orthorhombic SrRh₂B₂ [#70] by PET-OMAD-S (machine-learned potential) -> conventional cell volume (Z = 8) 590.6 Å³
Ba6SnO8 [Fm-3m] by r2SCANh -> unit cell volume 1244 Å³, number of formula units Z 4
orthorhombic ordered LaGe₀.₂₅Si₀.₇₅ [#25] by PET-MAD-S 1.6 (machine-learned potential) -> unit cell volume (8 atoms) 206.5 Å³
orthorhombic TaNb₂ [#65] by r2SCAN+D3(BJ) -> unit cell volume (12 atoms) 212.9 Å³
monoclinic thulium sesquisulfide [#11] by r2SCAN -> unit-cell volume 442.0 Å³, number of formula units Z 4, volume per atom 22.10 Å³
Nb2V [I4/mmm] by r2SCAN -> volume of the unit cell 100.6 Å³, number of formula units Z 2
NbW4VC6 [P-6m2] by revTPSS -> conventional cell volume 124.1 Å³, number of formula units Z 1
Co [Fm-3m] by CHGNet 0.3.0 (machine-learned potential) -> volume of the conventional unit cell (4 atoms) 43.04 Å³, volume per atom 10.76 Å³